Simulation summary

[r²SCAN] CuAl2-type NiZr2, with the lattice vectors of Zr2Si: D(E) averaged from about 0.2 eV below to about 0.2 eV above E_F = 1.024 states/eV per atom, direction-averaged ω_p = 2.696 eV, in-plane Drude plasma frequency = 2.804 eV, intraband plasma energy for polarisation parallel to the c axis = 2.465 eV, directionally averaged resistivity–mean free path product = 17.38 10⁻¹⁶ Ω m², basal-plane ρλ = 16.99 10⁻¹⁶ Ω m²
[GGA-PBEsol] AgInLi2 (No. 216): D(E) averaged from about 0.2 eV below to about 0.2 eV above E_F = 0.316 states/eV per atom, mean Fermi velocity ⟨v_F⟩ = 10.50 10⁵ m/s, Voigt–Reuss–Hill shear modulus = 22.04 GPa, polycrystalline Young's modulus (Hill) = 58.08 GPa, elastic stiffness constant C11 = 63.73 GPa, elastic stiffness constant C12 = 47.85 GPa
[r²SCAN] Ag2CaHfSn4 (No. 123), uniaxial strain ∥ [110]: -1.5%, transverse dimensions constant: D(E) averaged from about 0.2 eV below to about 0.2 eV above E_F = 0.375 states/eV per atom
[r²SCAN] NbSe2, nanosheet, bilayer, one layer rotated by 180°, Se directly above Nb: D(E) averaged from about 0.2 eV below to about 0.2 eV above E_F = 0.867 states/eV per atom